DFT results

Compound  Symmetry  Case  Theory  Remark  Result
BeIn2GeSb4  I-4  -  r²SCAN  -  mass density 5.54 g/cc; energy relative to competing phases 25 meV atom⁻¹; cohesion energy 2.94 eV per atom
La2Fe2S5  Cmc21  -  r²SCAN  -  rms displacement of La along the a axis at 298 K 0.075 Å; u_rms(La) along b at 298 K 0.088 Å; u_rms,∥c(La, 298 K) 0.092 Å; rms displacement of Fe along the a axis at 298 K 0.106 Å; u_rms(Fe) along b at 298 K 0.108 Å; u_rms,∥c(Fe, 298 K) 0.117 Å
Tl2ZnBr8  C2/m  -  r²SCAN+rVV10  -  effective mass of electrons 0.46 m₀
La3Rh4Ge4  I-43m  -  r²SCAN  -  La 5d projected DOS at the Fermi level (states/eV per La atom) 1.06; La 4f projected DOS at the Fermi level (states/eV per La atom) 0.067; Rh 4d projected DOS at the Fermi level (states/eV per Rh atom) 0.86; Ge 4s projected DOS at the Fermi level (states/eV per Ge atom) 0.019; Ge 4p projected DOS at the Fermi level (states/eV per Ge atom) 0.32
NiIrCl6  P-31c  -  r²SCAN+U+rVV10  -  mean net atomic charge of Ni from Bader analysis 1.15 e; mean net atomic charge of Ir from Bader analysis 1.21 e; mean net atomic charge of Cl from Bader analysis -0.39 e
CdZn2SeTe2  P3m1  -  HSE12s  -  calculated E_g^dir 1.123 eV
rock-salt BaSe  Fm-3m  Ba vacancy  r²SCAN+rVV10 with HSE06 band edges  -  number of singly occupied orbitals in the -1 charge state 1; number of singly occupied orbitals in the -2 charge state 0.00
ZnBeTe2  Pmn21  -  r²SCAN+rVV10  -  mean phonon frequency ⟨ω⟩ for Zn atoms 149 1/cm; mean phonon frequency ⟨ω⟩ for Be atoms 414 1/cm; mean phonon frequency ⟨ω⟩ for Te atoms 118 1/cm
potassium iron(III) sulfate  C2/m  -  r²SCAN+U  -  C44 19.1 GPa; C55 17.1 GPa; C66 30.8 GPa; C15 -8.2 GPa; C25 -5.2 GPa; C35 -5.6 GPa
YSc3Se6  P2_1/m  Mg atom occupying an Y lattice site (MgY)  HSE  -  trap level E_t − E_v (0/−) 0.03 eV; trap depth E_c − E_t (0/−) 1.14 eV
Cu2GaBS4  I-4  -  r²SCAN  -  total magnetic moment per atom 0.00 μ_B/atom
C8H2O4Br4  C2/m  -  r²SCAN+SOC  -  valence-band spin splitting 0.00 meV; valence-band spin-splitting coefficient α 0.00 eV Å; conduction-band spin splitting 0.00 meV; spin-splitting parameter α of the conduction band 0.00 eV Å
Zr2Si/diamond (001) Schottky junction  -  -  r²SCAN with HSE06 band edges  this method failed its lab check  Schottky barrier to the conduction band 3.97 eV; Schottky barrier to the valence band 1.33 eV
Cs2Zn2S3  C2/m  -  r²SCAN+rVV10  -  ΔE_hull 53 meV atom⁻¹; cohesion energy 3.19 eV per atom; mass density 4.36 g/cc
BaRhN  P4_2/mmc  -  r²SCAN  -  bare Drude plasma energy 4.83 eV; lowest bare plasma energy over all polarisations 0.77 eV; lowest volume plasmon energy E_p 21.14 eV; α_s (opaque sample) 48 %; visible light transmittance of a 10 nm film 62 %; hyperbolic bandwidth 0.72 eV
ZrCoRhAl  F-43m  -  r²SCAN  -  total magnetic moment per atom 0.00 μ_B/atom
Sr2Co(BO3)2  C2/m  -  PBEsol+U  without LO-TO splitting  top zone-centre optical mode 1240 1/cm
ZrCuIn  F-43m  -  r²SCAN  -  ε′(633 nm) 11; imaginary permittivity ε″ at 633 nm 18
BaCaGa4O8  Imm2  -  r²SCAN  -  effective mass of electrons 0.38 m₀
NiCuAl2  Fm-3m  -  GGA-PBEsol  -  bulk resistivity at room temperature 5.7 μΩ cm
KCuAlF6  Pnma  -  r²SCAN  -  n-type DOS effective mass 9.8 m₀; conduction band effective density of states N_c at 300 K 7.7e+20 cm⁻³; separation between the lowest conduction band and the next one of the same spin 0.00 eV; effective hole mass 32 m₀; density-of-states mass m_d* for holes 18 m₀; 300 K effective density of valence-band states N_V 1.9e+21 cm⁻³
C13H10CuN2O6  P-1  -  HSE  -  maximum absolute local magnetic moment on Cu (atomic-sphere integration) 0.73 μB
CaY2Cu2AgIn3  Amm2  -  r²SCAN  -  mean Bader basin volume V_Bader of Ca 14.1 Å³; mean Bader basin volume V_Bader of Y 16.9 Å³; mean Bader basin volume V_Bader of Cu 23.6 Å³; mean Bader basin volume V_Bader of Ag 22.9 Å³; mean Bader basin volume V_Bader of In 26.8 Å³
Zn5Ag  P4/mmm  on the lattice of Au5Ag  r²SCAN  -  calculated VBM–CBM gap 0.00 eV
Ca3Ir2Zn  R-3c  -  r²SCAN  -  electric field gradient (EFG) V_zz at calcium nuclei 3.14 ×10²¹ V/m²; electric field gradient asymmetry η at the calcium nucleus 0.16; Ca NQCC (absolute value) 3.10 MHz; highest NQR transition frequency for Ca 0.663 MHz; electric field gradient (EFG) V_zz at zinc nuclei -10.7 ×10²¹ V/m²; electric field gradient asymmetry η at the zinc nucleus 0.00
Tl2CaFe3F12  C2/m  -  r²SCAN+U  -  ΔE_hull 32 meV atom⁻¹; mass density 4.67 g/cc; DFT+SOC formation energy -2.712 eV per atom
Y2ScTe3  Immm  -  r²SCAN+rVV10  -  resistivity–mean free path product along the worst axis 19.3 ×10⁻¹⁶ Ω m²
Cu2BeGeS4  I-4  -  HSE  -  total magnetic moment per atom 0.00 μ_B/atom
Mg2SnSiP4  I-4  -  r²SCAN  -  mean net atomic charge of Mg from Bader analysis 1.62 e; mean net atomic charge of Sn from Bader analysis 1.03 e; mean net atomic charge of Si from Bader analysis 2.14 e; mean net atomic charge of P from Bader analysis -1.60 e
BiGa3(BO3)4  R32  hole transport  r²SCAN+SOC  -  Seebeck coefficient S at T = 300 K and doping concentration 1e+18 cm⁻³ 645 μV/K; Seebeck coefficient S at T = 300 K and doping concentration 1e+19 cm⁻³ 447 μV/K; Seebeck coefficient S at T = 300 K and doping concentration 1e+20 cm⁻³ 252 μV/K; Seebeck coefficient S at T = 300 K and doping concentration 1e+21 cm⁻³ 81 μV/K
Zr3Bi2Te  Cmcm  -  r²SCAN  -  B_0 92 GPa
C12H6O2Br4  C2  -  r²SCAN+rVV10  -  C46 -0.6 GPa